Simulation summary

- PbFCl-type PmOCl: r²SCAN principal EFG component Vzz at the O site 0.15 ×10²¹ V/m², asymmetry parameter of the electric field gradient at O 0.00, O quadrupolar coupling magnitude 0.093 MHz, highest zero-field quadrupole resonance frequency of the O nuclei 0.028 MHz, principal EFG component Vzz at the Cl site -0.37 ×10²¹ V/m², asymmetry parameter of the electric field gradient at Cl 0.00
- monoclinic La₂Rh₂Sn₃ (C2/m): r²SCAN principal EFG component Vzz at the La site -10.2 ×10²¹ V/m², asymmetry parameter of the electric field gradient at La 0.97, La quadrupolar coupling magnitude 50.8 MHz, highest zero-field quadrupole resonance frequency of the La nuclei 9.78 MHz, principal EFG component Vzz at the Rh site -4.28 ×10²¹ V/m², asymmetry parameter of the electric field gradient at Rh 0.66